Calculated properties

We ran PBEsol on AlW₂Si₃ (P4mm) and found that its product of resistivity and electron mean free path along the c direction is 48.27 10⁻¹⁶ Ω m². When LaBa (P6̄m2) (in the BaSr lattice) is calculated with PBEsol, the product of resistivity and electron mean free path along the c direction is 14.92 10⁻¹⁶ Ω m².